According to r²SCAN+rVV10 and r²SCAN, monoclinic AsS₂ (space group No. 5) has a largest longitudinal e of 1.02 C/m², a largest longitudinal d of 44.1 pC/N, a largest shear d of 45.6 pC/N, a size of hydrostatic d of 33.7 pC/N, a largest longitudinal g of 291 mV m/N and a largest thickness coupling k2 of 25.9 %. According to r2SCAN, orthorhombic SnZn₂SiN₄ (space group No. 31) has a largest longitudinal e of 0.88 C/m², a largest longitudinal d of 3.5 pC/N, a largest shear d of 5.4 pC/N, a size of hydrostatic d of 0.4 pC/N, a largest longitudinal g of 33.5 mV m/N and a largest thickness coupling k2 of 2.1 %. At the r2SCAN level, tetragonal TaAlPtO₆ (space group No. 102) shows a largest longitudinal e of 0.72 C/m², a largest longitudinal d of 2.2 pC/N, a largest shear d of 2.9 pC/N, a size of hydrostatic d of 0.3 pC/N, a largest longitudinal g of 14.6 mV m/N and a largest thickness coupling k2 of 0.7 %. At the r²SCAN and HSE06 level, Lu2Cu2O5 (space group Pna21) shows a largest longitudinal e of 0.08 C/m², a largest longitudinal d of 0.2 pC/N, a largest shear d of 0.5 pC/N, a size of hydrostatic d of 0.7 pC/N, a largest longitudinal g of 2.1 mV m/N and a largest thickness coupling k2 of 0.0 %. At the r2SCAN level, monoclinic SiPN₃ (space group No. 4) shows a largest longitudinal e of 0.43 C/m², a largest longitudinal d of 2.1 pC/N, a largest shear d of 4.4 pC/N, a size of hydrostatic d of 0.9 pC/N, a largest longitudinal g of 30.6 mV m/N and a largest thickness coupling k2 of 0.9 %. At the r2SCAN level, monoclinic SnBa₂OF₆ (space group No. 9) shows a largest longitudinal e of 0.22 C/m², a largest longitudinal d of 3.7 pC/N, a largest shear d of 6.7 pC/N, a size of hydrostatic d of 1.7 pC/N, a largest longitudinal g of 43.1 mV m/N and a largest thickness coupling k2 of 0.6 %. According to r²SCAN+rVV10 and r²SCAN, Ag2CdSiTe2Se2 (space group C2) has a largest longitudinal e of 0.24 C/m², a largest longitudinal d of 6.7 pC/N, a largest shear d of 11.6 pC/N, a size of hydrostatic d of 0.7 pC/N, a largest longitudinal g of 68.4 mV m/N and a largest thickness coupling k2 of 0.9 %. At the r²SCAN+rVV10 and r²SCAN level, MgCdSe2 (space group Cm) shows a largest longitudinal e of 0.37 C/m², a largest longitudinal d of 8.8 pC/N, a largest shear d of 13.6 pC/N, a size of hydrostatic d of 0.3 pC/N, a largest longitudinal g of 112 mV m/N and a largest thickness coupling k2 of 2.2 %. According to r2SCAN, orthorhombic SbO₂ (space group No. 33) has a largest longitudinal e of 0.36 C/m², a largest longitudinal d of 3.4 pC/N, a largest shear d of 8.8 pC/N, a size of hydrostatic d of 2.0 pC/N, a largest longitudinal g of 18.0 mV m/N and a largest thickness coupling k2 of 0.4 %. According to r2SCAN, cubic In₇GeIrO₈ (space group No. 216) has a largest longitudinal e of 0.55 C/m², a largest longitudinal d of 7.0 pC/N, a largest shear d of 12.1 pC/N, a size of hydrostatic d of 0.0 pC/N, a largest longitudinal g of 46.0 mV m/N and a largest thickness coupling k2 of 1.1 %. According to r2SCAN, monoclinic SnZrSi₂O₇ (space group No. 5) has a largest longitudinal e of 2.90 C/m², a size of hydrostatic d of 1.4 pC/N and a largest longitudinal g of 83.6 mV m/N. At the r2SCAN level, cubic Zn₄OS₃ (space group No. 215) shows a largest longitudinal e of 0.31 C/m², a largest longitudinal d of 3.1 pC/N, a largest shear d of 5.3 pC/N, a size of hydrostatic d of 0.0 pC/N, a largest longitudinal g of 36.2 mV m/N and a largest thickness coupling k2 of 0.7 %. According to r²SCAN and PBEsol+U, monoclinic Fe₂BaS₃ (space group No. 6) has a largest longitudinal e of 0.08 C/m², a size of hydrostatic d of 0.6 pC/N, a largest longitudinal g of 15.6 mV m/N, a largest thickness coupling k2 of 0.1 %, a largest shear thickness coupling k2 of 0.3 % and a largest clamped film e31f of 0.09 C/m². At the r2SCAN level, trigonal ZnY₆Si₂S₁₄ (space group No. 143) shows a largest longitudinal e of 2.15 C/m², a largest longitudinal d of 65.1 pC/N, a largest shear d of 70.8 pC/N, a size of hydrostatic d of 14.3 pC/N, a largest longitudinal g of 179 mV m/N and a largest thickness coupling k2 of 22.7 %. At the r²SCAN+rVV10 and r²SCAN level, orthorhombic AlSr₂SbTe₅ (space group No. 36) shows a largest longitudinal e of 0.60 C/m², a size of hydrostatic d of 6.7 pC/N and a largest thickness coupling k2 of 1.1 %. At the r²SCAN+rVV10 and r²SCAN level, orthorhombic SnCu₂BaSe₄ (space group No. 40) shows a largest longitudinal e of 0.17 C/m², a largest longitudinal d of 3.5 pC/N, a largest shear d of 9.9 pC/N, a size of hydrostatic d of 3.7 pC/N, a largest longitudinal g of 32.4 mV m/N and a largest thickness coupling k2 of 0.4 %.